Crystal, Method, Surface energy per unit area [J m⁻²], Chemical potential Δμ at clearing [eV], Average surface stress [N/m], Distance to the nearest phase boundary [eV], E_segr [eV]
Si in Ge(001) exposed to Bi at Δμ_Bi = −0.05 eV, r²SCAN, 0.377, -0.729, -0.345, 0.68, 0.0793